U-Pt-Ga compound UPtGa$_{5}$ [P4/mmm, tetragonal]
functional: r2SCAN meta-GGA
mean Bader charge (U): 1.24 e
mean Bader charge (Pt): -1.43 e
mean Bader charge (Ga): 0.04 e